Calculated properties

## Ca2Ni3Sn (space group R-3m)
DFT-r2SCAN results
volume of the conventional unit cell (hexagonal axes, Z = 3): 316.7 Å³

## Ge (space group P43212, no. 96)
DFT-PBEsol results
volume of the conventional unit cell: 246.1 Å³
number of atoms in the cell: 12

## LuSbO4 (space group P2/c)
PET-OMAD-S (machine-learned potential) results
volume of the conventional unit cell (12 atoms): 152.0 Å³

## AlB2Sb3 (space group P63mc, no. 186)
r2SCAN+D4 results
volume of the conventional unit cell (12 atoms): 257.5 Å³

## fluorite-type CoSi2 (space group Fm-3m, no. 225)
DFT (LDA) results
volume of the conventional unit cell (12 atoms): 147.7 Å³
volume per atom: 12.31 Å³

## HfB2O5 (space group Fdd2, no. 43)
DFT-r2SCAN results
volume of the conventional unit cell (64 atoms): 542.1 Å³
volume per atom: 8.470 Å³

## Ga2Sb4N3As3 (space group Pmm2, no. 25)
DFT-PBEsol results
volume of the conventional unit cell: 234.6 Å³
number of formula units Z: 1

## IrGa2O6 (space group Pnnm, no. 58)
PET-OMat-S (machine-learned potential) results
volume of the conventional unit cell: 202.2 Å³
number of atoms in the cell: 18

## K2AgBiI6 (space group Fm-3m)
DFT-PBEsol results
volume of the conventional unit cell (Z = 4): 1677 Å³

## LiVSe3 (space group Cm)
DFT-PBEsol results
volume of the conventional unit cell: 239.7 Å³
number of formula units Z: 2

## SrTa2SO5 (space group Cm, no. 8)
DFT-HSE06 results
volume of the conventional unit cell (Z = 2): 287.7 Å³

## Mg2Cd5Se2Te5 (space group R3m, no. 160)
DFT-r2SCAN results
volume of the conventional unit cell (hexagonal axes): 1376 Å³
number of atoms in the cell: 42
volume per atom: 32.76 Å³